Simulation summary

Compound; Space group; Theory; Remark; Result
Ag2Ta4O11; #155; DFT (r2SCAN); -; net magnetisation per formula unit 0.00 Bohr magnetons
Cd2OF2; #115; rev-vdW-DF2; -; total magnetic moment per formula unit 0.00 μB
V2B2C; #166; DFT (r2SCAN); -; net moment per formula unit 0.00 μB
SmTlSe2; #166; hybrid DFT (HSE06); other calculations of this phase find no net moment; total magnetic moment per formula unit 5.20 μB
CaSi(BO3)2; R-3; DFT (r2SCAN); -; magnetic moment 0.00 μB per formula unit
TbFeO3; #148; r2SCAN+U; 4f moments left out; magnetic moment 0.00 μB per formula unit
WC-type MoN; -; r2SCAN+rVV10; -; magnetic moment 0.00 μB/formula unit
Li2MgCrF7; #46; PBE+U; another spin order may be lower; magnetic moment 3.00 μB per formula unit